Simulation summary

When the La 3d core level of monoclinic lanthanum diarsenide (LaAs2) [Cc] (reference: fcc lanthanum, in space group 225) is calculated with r2SCAN, the core-level shift in the initial-state approximation is -0.69 eV.
We ran r2SCAN on the V 2p core level of orthorhombic GdVO3 [Pnma] (reference: vanadium, in space group 229) and found that its core-level shift in the initial-state approximation is 0.58 eV.